Calculated properties

PET-OMAD-S (machine-learned potential) gives Cd5Ca (P6/mmm) a unit cell volume (Z = 1) of 139.0 Å³. r2SCAN+rVV10 gives C4HB3N3 (R-3m) a unit cell volume (hexagonal axes) of 496.3 Å³ and a number of atoms in the cell of 66. r2SCAN meta-GGA predicts that Zr3O (Pnna) has a unit cell volume of 289.4 Å³ and a number of formula units Z of 4. SG4 predicts that MoTaNb2 (C2/m) has a unit cell volume (Z = 2) of 135.3 Å³ and a volume per atom of 16.91 Å³. HSEsol gives NiLaSb (F-43m) a unit cell volume (12 atoms) of 277.2 Å³. DFT-LDA gives t-barium tetrafluorostannate a unit cell volume (12 atoms) of 192.0 Å³ and a volume per atom of 16.00 Å³. r2SCAN+rVV10 gives VAg3S4 (P42/n) a unit cell volume (16 atoms) of 358.6 Å³ and a volume per atom of 22.41 Å³. r2SCAN+rVV10 gives CuCo3TaAs4 (Pm) a unit cell volume (Z = 8) of 1000 Å³. DFT (PBEsol) predicts that Mo2S3Se (Imm2) has a unit cell volume of 436.5 Å³, a number of atoms in the cell of 24 and a volume per atom of 18.19 Å³. r2SCAN meta-GGA predicts that La2PtCuGe4 (Amm2) has a unit cell volume (16 atoms) of 330.9 Å³. r2SCAN meta-GGA predicts that Yb2ZnS2O14Te2 (P-1) has a unit cell volume (21 atoms) of 299.5 Å³. r2SCAN0 predicts that rock-salt BaTe (Fm-3m) has a unit cell volume of 350.6 Å³ and a number of formula units Z of 4. DFT (PBEsol) predicts that rutile-type copper(II) fluoride (P42/mnm) has a unit cell volume of 67.02 Å³, a number of formula units Z of 2 and a volume per atom of 11.17 Å³. HSE06 hybrid DFT gives RhFeSrP2 (I-4m2) a unit cell volume (Z = 2) of 172.5 Å³. DFT (PBE) predicts that ZrPbTe3 (P63/mmc) has a unit cell volume of 325.5 Å³ and a number of atoms in the cell of 10. PET-OMat-S+D3(BJ) (machine-learned potential) gives 4H-gallium selenide a unit cell volume of 392.6 Å³ and a number of formula units Z of 8. r2SCAN meta-GGA gives Ga2Zr (Cmmm) a unit cell volume (12 atoms) of 212.5 Å³. DFT (PBEsol) gives CoAuSn4 (P4/mmm) a unit cell volume (6 atoms) of 130.9 Å³ and a volume per atom of 21.81 Å³. DFT-LDA gives SnCoLa (P4/nmm) a unit cell volume of 133.7 Å³ and a number of atoms in the cell of 6. r2SCAN+rVV10 predicts that Ba2CaO6 (P21/c) has a unit cell volume (Z = 2) of 275.2 Å³ and a volume per atom of 15.29 Å³. WC predicts that high-temperature cubic SnNi3 has a unit cell volume (Z = 4) of 200.7 Å³. SevenNet-l3i5 (machine-learned potential) predicts that Zn2AuGe (P63/mmc) has a unit cell volume of 142.1 Å³ and a number of atoms in the cell of 8. DFT (PBEsol) gives ZrNa2SeO6 (R-3) a unit cell volume (hexagonal axes, 30 atoms) of 333.1 Å³. r2SCAN meta-GGA predicts that Ni2Ru5Si4 (P3m1) has a unit cell volume of 143.4 Å³ and a number of formula units Z of 1.